{"compound": "Rb2LaPrO4", "space_group": "P2/m", "method": "r2SCAN shifted to the HSE06 gap", "remark": "4f levels left out", "direct optical absorption onset E_onset at 1 μm⁻¹ [eV]": 4.83, "calculated excess of the optical onset over the energy gap [eV]": 0.13, "direct optical absorption onset E_onset at 10 μm⁻¹ [eV]": 5.34, "α at 589 nm (direct transitions only) [per μm]": 0.00, "η_max of an ideal 0.5 μm thick solar cell (direct transitions only) [%]": 0.0}
{"compound": "BeCdSi2P4", "space_group": "I-4", "system": "antisite silicon on the beryllium sublattice (SiBe)", "method": "r2SCAN with HSE06 band edges", "remark": "further charges may be stable", "photoluminescence linewidth at 300 K for recombination of a valence-band hole with the defect in charge state +1 [eV]": 0.32}
{"compound": "geikielite (magnesium titanate)", "method": "HSE06", "maximum directional lattice thermal conductivity κ_lat at T = 300 K (BTE with HSE06 force constants) [W/m-K]": 11.47}
{"compound": "potassium aurate (KAuO2)", "space_group": "Pmmm", "system": "(010)-oriented surface, top layer a half layer of K, then AuO2", "method": "r2SCAN", "out-of-plane displacement of outer potassium atoms (positive away from the slab centre) [Å]": -0.33}
{"compound": "Gd2S3-type yttrium oxide", "system": "missing yttrium atom (VY), Wyckoff 4c, x = 0.18, y = 0.25, z = 0.2, in the chemical potential limit that most favors the defect", "method": "r2SCAN with HSE06 band edges", "remark": "further charges may be stable", "charge-state +1 formation energy (EF at the VB maximum) [eV]": 3.60, "charge-state -1 formation energy (EF at the VB maximum) [eV]": 5.54, "charge-state -2 formation energy (EF at the VB maximum) [eV]": 6.20, "charge-state -3 formation energy (EF at the VB maximum) [eV]": 7.38}
{"compound": "W2NbIr", "space_group": "Ama2", "method": "PET-OMAD-S (machine-learned potential)", "B0 [GPa]": 279}
{"compound": "BaZnCr2O8", "space_group": "R-3", "method": "r2SCAN", "mean onsite force constant of the barium atoms [N/m]": 65, "mean onsite force constant of the zinc atoms [N/m]": 120, "mean onsite force constant of the chromium atoms [N/m]": 1001, "mean onsite force constant of the oxygen atoms [N/m]": 266}
{"compound": "potassium gadolinium molybdate (KGdMo2O8)", "space_group": "P-1", "method": "r2SCAN shifted to the HSE06 gap", "direct optical absorption onset E_onset at 1 μm⁻¹ [eV]": 4.99, "calculated excess of the optical onset over the energy gap [eV]": 0.07, "direct optical absorption onset E_onset at 10 μm⁻¹ [eV]": 5.17, "α at 589 nm (direct transitions only) [per μm]": 0.00, "η_max of an ideal 0.5 μm thick solar cell (direct transitions only) [%]": 0.0}